Calculated properties

Calculations on CCo6Pd3 (Fmmm, no. 69) (double counting: fixed, bands: r2scan, kelvin: 600) with r2SCAN+DMFT at 600 K with a fixed double counting, paramagnetic yield an energy gap from paramagnetic DMFT of 0.0 eV. Calculations on hexagonal GaTe (P63/mmc) with HSE06+SOC yield a thermoelectric power of the undoped crystal at 600 K with density-of-states scattering of 233 μV/K and a thermoelectric power of the undoped crystal at 900 K with density-of-states scattering of 121 μV/K.